First-principles data

With r²SCAN+rVV10 shifted to the HSE06 gap, we obtain for Bi3CaO4Br3 [I4mm, no. 107] a refractive index at long wavelengths of 2.36, an electronic permittivity of 5.56, a refractive index at 589 nm of 2.49, a birefringence at long wavelengths of 0.114, a birefringence at 589 nm of 0.125 and an onset of direct absorption at 1 per μm of 2.20 eV.

With r2SCAN, we obtain for SnRu2Mg2 [P4/mbm, no. 127] a plasma frequency of 3.02 eV, a rms Fermi velocity of 3.61 ×10⁵ m/s, a resistivity times mean free path of 23.1 ×10⁻¹⁶ Ω m², a lowest plasma frequency of 2.47 eV, a highest plasma frequency of 3.90 eV and a resistivity times mean free path along best axis of 17.2 ×10⁻¹⁶ Ω m².

Calculations on BSe2 [P21/c, no. 14] with r²SCAN+rVV10 yield an electrons per atom (filled shells, B 2p) of 2.3, an electrons per atom (filled shells, Se 4p) of 4.1 and a band centre from the valence band top (filled shells, Se 4p) of -3.09 eV.

With r²SCAN+rVV10, we obtain for In2Y5Te2 [Cmce, no. 64] a states at the Fermi level per eV per atom of its element (Y 4d) of 0.63, a states at the Fermi level per eV per atom of its element (In 5s) of 0.007, a states at the Fermi level per eV per atom of its element (In 5p) of 0.091, a states at the Fermi level per eV per atom of its element (Te 5s) of 0.006 and a states at the Fermi level per eV per atom of its element (Te 5p) of 0.034.

Calculations on AuYSSe [Cmm2, no. 35] with PBEsol yield a lowest optical phonon at the zone centre (negative if imaginary) of 23.41 cm⁻¹.

With r2SCAN, we obtain for RhZr4Si [P4/mcc, no. 124] a states at the Fermi level of 0.89 per eV per atom.

Calculations on BaCaIr4 [F-43m] with r2SCAN yield a density of 13.70 g/cm³, an energy above competing phases of 195 meV/atom, a cohesive energy of 5.69 eV/atom and a states at Fermi level of 0.66 per eV per atom.

With r²SCAN+U, we obtain for Cs2Pu2O7 [C2/m] a sizes of spin moments (with spin-orbit coupling, Pu) of 1.63 μB.

Calculations on Pd2Pt2Co [I4mm, no. 107] with HSE06 yield a volume of 14.6 Å³ per atom.

With r2SCAN, we obtain for CuNiHf [I4mm, no. 107] a permittivity at 633 nm (ε1) of 15 and a permittivity at 633 nm (ε2) of 14.

With r2SCAN, we obtain for ZnBeSe2 [Pna21] (at 600 K) a cubic forces at classical thermal displacements percent of harmonic of 26, a four phonon percent of heat carrying phonons scattering of 14 and a tunnelling percent of conductivity of 3.

With r2SCAN, we obtain for VCdZnN3 [Cm, no. 8] (on the lattice of ZnCdTaN3) a median energy of the optical transitions of 4.406 eV.

Calculations on Sn3ZnAu4Sr2 [P-4m2, no. 115] with r2SCAN yield an interband ε2 (0.5 eV) of 48, an interband ε2 (0.75 eV) of 32, an interband ε2 (1 eV) of 25, an interband ε2 (1.25 eV) of 21, an interband ε2 (1.5 eV) of 20 and an interband ε2 (2 eV) of 19.

Calculations on PdSr3As4 [Immm, no. 71] with MACE-MPA-0 (machine-learned potential) yield a lowest optical phonon at the zone centre (negative if imaginary) of 56.69 cm⁻¹.

With PBEsol, we obtain for K substituting for Y in ThSi2-type YSi2 [I41/amd] (25% K) a density of states within about 0.4 eV of the Fermi level of 0.383 states/eV per atom.

With r2SCAN, we obtain for aluminate sodalite Al6Ca4O12S (at 600 K) a frequency below which heat is carried (90%) of 367 cm-1.